{"formula": "smirnite (Bi2O2(TeO3))", "case": "p-type conduction", "xc": "HSE06 + spin-orbit coupling", "highest power factor over relaxation time (300 K) [×10¹⁰ W/(m K² s)]": 5.2, "highest power factor over relaxation time (600 K) [×10¹⁰ W/(m K² s)]": 8.4, "highest power factor over relaxation time (900 K) [×10¹⁰ W/(m K² s)]": 9.4}
{"formula": "copper silver cobalt bromide (CuAgCoBr4)", "sg": "No. 82", "xc": "PBEsol", "bulk modulus [GPa]": 18}
{"formula": "ZnBeSe2", "sg": "Pna21", "xc": "r2SCAN", "formation energy [eV/atom]": -0.9}
{"formula": "Al1 Ge2 La1 O7", "sg": "No. 14", "xc": "r2SCAN+rVV10", "shear modulus [GPa]": 64, "Young's modulus [GPa]": 167}
{"formula": "HfPt2Ge3", "sg": "Pm", "xc": "PET-OMat-S (machine-learned potential)", "remark": "doubtful: it relaxed to a cell whose proportions differ from the given one's by over 8%", "lowest optical phonon at the zone centre (negative if imaginary) [cm⁻¹]": 52.66}
{"formula": "ordered ZnSe0.25S0.75", "sg": "No. 160", "xc": "AMSET without the carriers' screening of phonons (r2SCAN's bands fitted to HSE06's, with spin-orbit coupling)", "share of polar phonons in the pure crystal's scattering of electrons at 900 K [%]": 95, "ratio of the best axis's peak power factor with electrons at 900 K by AMSET to the worst axis's at that doping": 1.0, "peak power factor with electrons at 900 K by AMSET along the best axis [μW/(cm K²)]": 4.8, "conductivity with 10¹⁹ electrons per cm³ at 900 K by AMSET [S/cm]": 71, "mobility with 10¹⁹ electrons per cm³ at 900 K by AMSET [cm²/(V s)]": 44}
{"formula": "YZnInSe3", "sg": "Cmcm", "xc": "r2SCAN+rVV10 shifted to the HSE06 gap", "refractive index at 589 nm (along a)": 3.12, "refractive index at 589 nm (along b)": 3.18, "refractive index at 589 nm (along c)": 3.05}
{"formula": "Sc6In2O", "sg": "Fm-3m", "case": "(110) surface, ending in 4 Sc over Sc2In2O", "xc": "r2SCAN", "work function [eV]": 3.1}